Calculated properties

Task: estimate the PET-OMAD-S (machine-learned potential) result for cubic LiGaC (space group F-43m, no. 216).
Answer: conventional cell volume 120.4 Å³ and number of formula units Z 4

Task: estimate the r2SCAN meta-GGA result for monoclinic Y4B3 (space group C2/m, no. 12).
Answer: conventional cell volume 1138 Å³ and number of atoms in the cell 56

Task: estimate the r2SCAN meta-GGA result for La4Ni3Cu (space group Pmm2).
Answer: conventional cell volume (8 atoms) 186.6 Å³

Task: estimate the PET-OMat-S (machine-learned potential) result for tetragonal HfIn2Zn (space group I-4m2, no. 119).
Answer: conventional cell volume (Z = 2) 166.7 Å³

Q: What does DFT (PBEsol) give for cubic Pd2AgSn (space group Fm-3m, no. 225)?
A: The conventional cell volume is 261.1 Å³ and the number of formula units Z is 4.

Task: estimate the r²SCAN+U result for orthorhombic NiTi2O5 (space group Cmcm, no. 63).
Answer: conventional cell volume 362.9 Å³, number of atoms in the cell 32 and volume per atom 11.34 Å³

Task: estimate the HSE06 hybrid DFT result for TaTiSi2C4 (space group P3m1).
Answer: conventional cell volume (8 atoms) 95.56 Å³

Q: What does PET-MAD-S 1.6 (machine-learned potential) give for Ti3Ag (space group Pm-3n)?
A: The conventional cell volume (8 atoms) is 133.7 Å³.

Q: What does r²SCAN+rVV10 give for monoclinic Cs3Rb2NaCl6 (space group C2/m, no. 12)?
A: The conventional cell volume (Z = 2) is 850.1 Å³ and the volume per atom is 35.42 Å³.

Q: What does GFN1-xTB (tight binding) give for CuPt-ordered GaAlAs2?
A: The conventional cell volume (hexagonal axes) is 273.8 Å³ and the number of formula units Z is 3.

Q: What does r²SCAN+rVV10 give for monoclinic Ag32Sn7IrSe32 (space group Cm, no. 8)?
A: The conventional cell volume (144 atoms) is 3452 Å³.

Task: estimate the DFT (PBEsol) result for orthorhombic PbBeSSe (space group Pmm2, no. 25).
Answer: conventional cell volume (4 atoms) 95.13 Å³